- B₆O₁₃Zn₄ (space group I-43m, #217): r²SCAN+rVV10 total spin moment 0.00 μB/formula unit